First-principles data

- Dy3Ni13B2 [P6/mmm, no. 191]: r2SCAN meta-GGA phonon contribution to the Helmholtz free energy (T = 50 K) 41 meV per atom, phonon contribution to the Helmholtz free energy (T = 100 K) 38 meV per atom, phonon contribution to the Helmholtz free energy (T = 200 K) 22 meV per atom, phonon contribution to the Helmholtz free energy (T = 298 K) -3 meV per atom, phonon contribution to the Helmholtz free energy (T = 600 K) -122 meV per atom, phonon contribution to the Helmholtz free energy (T = 1000 K) -338 meV per atom
- potassium thioantimonate [Cmc2_1, no. 36]: r2SCAN+rVV10 phonon contribution to the Helmholtz free energy (T = 50 K) 30 meV per atom, phonon contribution to the Helmholtz free energy (T = 100 K) 25 meV per atom, phonon contribution to the Helmholtz free energy (T = 200 K) 3 meV per atom, phonon contribution to the Helmholtz free energy (T = 298 K) -30 meV per atom, phonon contribution to the Helmholtz free energy (T = 600 K) -173 meV per atom, phonon contribution to the Helmholtz free energy (T = 1000 K) -422 meV per atom